DFT results

compound, space group, system, method, surface electron affinity (EA) [eV]
AgBaSeF(1 0 1) slab, "P4/nmm, tetragonal", "Se termination above AgF, from the bulk band edges", HSE06, 3.08
Zn2SnGeAs4, I-4, "(001) surface, ending in half a plane of As over ZnGe, from the bulk band edges", r²SCAN, 4.70